CuK2O4P (C2/m) by HSE06 hybrid DFT => calculated energy gap 4.2 eV
EuMn2O5 (Pbam) by r²SCAN+U => ε_1 at 633 nm 7.8, imaginary part of the dielectric function at 633 nm 1.7
AcCu3F12Li4 (Im-3) by r²SCAN+U => F 2p orbital occupancy per atom 5.7, centroid of the occupied F 2p PDOS (E_F = 0) -5.74 eV
Bi4Cl2Ru (I4/m) by r²SCAN+rVV10 => average Bader volume per Ru atom 18.5 Å³, average Bader volume per Bi atom 30.7 Å³, average Bader volume per Cl atom 33.1 Å³
Ba8O15 (C2/m) by r2SCAN meta-GGA => atomic volume 17 Å^3/atom
Li4HfS4 (I-42m) by DFT (PBEsol) => reciprocal of the direction-averaged inverse hole effective mass 1.520 m0, G_Hill 13.41 GPa, E_Hill 34.45 GPa, C11 60.21 GPa, C12 14.58 GPa
bilayer AsTeO4(OH) by r²SCAN+rVV10 (remark: this method failed a lab check: normal stiffness) => normal stiffness K_n 101.7 GPa/nm
Cl6CsCuZn2 (C2/c) by r²SCAN+rVV10 => calculated energy gap 2.7 eV
zinc blende BN (F-43m), migration of the Si_B–Va_B pair, -2 charge state by r2SCAN meta-GGA => energy barrier for three-dimensional migration 3.83 eV, energy of the highest-lying transition state in which the impurity atom moves 1.33 eV
Be24Hf6O42Pb5Sr (P31m) by r2SCAN meta-GGA => theoretical density 6.98 g/cc, crystal binding energy relative to isolated atoms 6.32 eV atom⁻¹
Br6CaCsIn (P312) by r²SCAN+rVV10 => VB1–VB2 splitting 0.00 eV
BaHfSb2 (R-3m) by r²SCAN+rVV10 => dip position in the reflection spectrum 520 nm, reflectivity at the dip wavelength 32 %
Pd3Cu3Au2 (Cmmm), +1% biaxial strain in the (001) plane by DFT (PBEsol) => electronic density of states near the Fermi level (within about 0.2 eV) 0.462 states/eV per atom, strain-induced change in total energy 1.383 meV per atom, average in-plane stress (σ_xx + σ_yy)/2 (tensile > 0) 1.418 GPa
(001) In3Mg2Sn3 surface (Pmmm), MgIn-terminated, with InSn beneath and, on the other side, terminated by 2 Sn, with MgIn beneath by r2SCAN meta-GGA => mean E_surf 0.52 J m-2, mean tensile surface stress τ (in-plane average) 1.5 N/m
R-3c Ba3W2O9(11-23) on Immm Na2PtO2(001) by r²SCAN+rVV10 with HSE06 band edges => valence band offset (Ba3W2O9 relative to Na2PtO2) -2.86 eV, conduction band offset (Ba3W2O9 relative to Na2PtO2) -1.13 eV
CsMgMoCl6 (P312) by r²SCAN + SOC => net spin magnetization 0.13 T
In3AlO6 (R-3), Al on In's site by r²SCAN with HSE06 band edges (remark: further charges may be stable) => number of unpaired electrons in the +3 charge state 1, number of unpaired electrons in the +1 charge state 1, number of unpaired electrons in the 0 charge state 0.00
BaO2Pb2Te (P21/m) by r²SCAN+rVV10 => hole mass along the b-axis 0.42 m0, hole effective mass at 3 degrees from the crystallographic a direction 1.3 m0, hole mass 3° off the ab-plane normal 5.7 m0
RhSn2 (Cmce), 600 K by r2SCAN meta-GGA (remark: metallic, and in good metals electrons carry most of the heat; the lattice part leaves out scattering by electrons, so may be too high) => lattice component of thermal conductivity (κ_l) 1.9 W m⁻¹ K⁻¹, lattice thermal conductivity κ_pure of isotopically pure material 1.9 W m⁻¹ K⁻¹, lattice thermal conductivity κ_L for 100 nm grains 1.5 W m⁻¹ K⁻¹, lattice thermal diffusivity 0.96 mm²/s, constant-volume heat capacity 2.00 MJ/(m³ K), specific-heat-weighted anharmonic phonon linewidth in percent of frequency 3.9
CdNY3 (Pm-3m) by HSE06 hybrid DFT => frequency of the lowest Γ-point optical mode (negative values denote imaginary frequencies) 102.2 1/cm
AsPdSc (F-43m) by DFT (PBEsol) => C44 60.36 GPa, Hill-averaged Poisson ratio 0.338, longitudinal wave velocity of the polycrystalline aggregate 5.128 km/s, transverse elastic wave velocity in the polycrystal 2.537 km/s, Debye temperature from elastic wave velocities 320.7 K
GeS2Y3 (Immm) by r2SCAN meta-GGA => centroid of the occupied S 3p PDOS (E_F = 0) -5.10 eV
AgCuNNi2 (P4/mmm) by r2SCAN meta-GGA => average interband dielectric loss factor ε″ over the 800–2500 nm band 23
Cs2Cu3F12Sn (R-3m) by r²SCAN+U => net magnetization 0.0 μB per atom